When Bi₂₄TcAs₇S₄₈ in No. 1 is calculated with HSE06 hybrid DFT, the computed electronic band gap is 1.25 eV. We ran HSE06 hybrid DFT on Fr2ZnF5 in P4/mmm and found that its computed electronic band gap is 1.58 eV. We ran r2SCAN+U on CuMnGaO4 in P4122 and found that its computed electronic band gap is 0.49 eV. We ran TPSS on Pt₃Cu₄ in No. 160 (at 1.5 GPa) and found that its computed electronic band gap is 0.00 eV. When LaCeO2Cl2 in P4mm is calculated with HSE06 hybrid DFT, the computed electronic band gap is 3.45 eV. When C₁₄H₁₁NO₄S in No. 2 is calculated with HSE06 hybrid DFT, the computed electronic band gap is 3.32 eV. We ran HSE06 hybrid DFT on LiRhZnSn in No. 216 and found that its computed electronic band gap is 0.00 eV. When BaSrAg₂P₂ in No. 164 is calculated with HSE06 hybrid DFT, the computed electronic band gap is 0.77 eV.